Calculated properties

| Formula | Symmetry | Case | Method | Remark | Result |
|---|---|---|---|---|---|
| H8IrLaNa2 | P-3m1 | - | r²SCAN shifted to the HSE06 gap | - | refractive index at 589 nm (across c) 2.29; refractive index at 589 nm (along c) 2.35 |
| AsS2 | C2 | - | r²SCAN+rVV10 | - | theoretical layer band gap 2.49 eV; theoretical layer least direct gap 2.71 eV |
| Cd3Mg2Te5 | R3m | - | r²SCAN | - | hole mass (harmonic mean over directions) 0.324 m_e |
| GeSiSn | C2/m | -1.6% biaxial strain in the (100) plane | GFN1-xTB (tight binding) | - | volume 25.2 Å³/atom |
| Gd2Ti0.5Sn1.5O7 | Fd-3m | random alloy | r²SCAN | - | mean sizes of spin moments in atomic spheres (Gd) 6.85 μB |
| Au2GeSnSr | P4/nmm | - | r²SCAN | - | electrons per atom (filled shells, Ge 4s) 1.7; band centre from the Fermi level (filled shells, Ge 4s) -8.74 eV; electrons per atom (filled shells, Ge 4p) 3.4; band centre from the Fermi level (filled shells, Ge 4p) -3.18 eV |
| CoGeNa2O4 | Pc | - | r²SCAN+U and HSE06 | signs depend on the cell's orientation | piezoelectric stress coefficient (e11) 0.93 C/m²; piezoelectric stress coefficient (e12) -0.31 C/m²; piezoelectric stress coefficient (e13) -0.49 C/m²; piezoelectric stress coefficient (e15) -0.06 C/m²; piezoelectric stress coefficient (e24) 0.08 C/m²; piezoelectric stress coefficient (e26) -0.30 C/m² |
| Ce4O4S4Ti | C2/m | - | r²SCAN | - | magnetic moment 0.00 μB/atom |
| As2Se3 | P-3m1 | - | MACE-MPA-0+D3(BJ) (machine-learned potential) | without LO-TO splitting | highest zone-center phonon 264 cm-1 |
| CaMnP2Rh | I-4m2 | +0.5% uniaxial strain along [100] | DFT-LDA | - | volume 14.7 Å³/atom |
| HgS2Zn | Cm | S-on-Zn antisite (S_Zn), site 2a at 0.49 0 0.48 | r²SCAN with HSE06 band edges | further charges may be stable | zero phonon line (electron capture at charge +1) 0.87 eV; relaxation energy (electron capture at charge +1) 0.40 eV; mean phonon energy (electron capture at charge +1) 22 meV; lower bound on the Huang Rhys factor (electron capture at charge +1) 18.2; classical barrier to nonradiative capture (electron capture at charge +1) 0.14 eV; emission peak if radiative (electron capture at charge +1) 0.47 eV |
| Au2Hg2InLa3Pd | Amm2 | - | r²SCAN | - | field gradient Vzz (Pd) 0.83 ×10²¹ V/m²; quadrupole coupling size (Pd) 13.3 MHz; highest NQR line (Pd) 3.98 MHz; field gradient Vzz (In) 3.31 ×10²¹ V/m²; field gradient's asymmetry (In) 0.29 |
| P63mc ZnS(10-10) [4H polytype] on P63/mmc Zr2N2S(10-10) | - | - | r²SCAN+rVV10 | - | work of separation 1.17 J/m²; shortest distance across 2.03 Å; interface dipole 0.61 eV |
| LaLuTa2O8 | C2 | - | r²SCAN | - | theoretical smallest direct gap 4.760 eV |
| SrAu2ZnGa | I-4m2 | (100) surface, 12.9 Å film | PET-OMat-S (machine-learned potential) | - | surface energy 0.69 J/m2 |
| CsSr2O6I | R-3 | - | PBEsol+D3(BJ) | - | electron effective mass 0.57 m_e |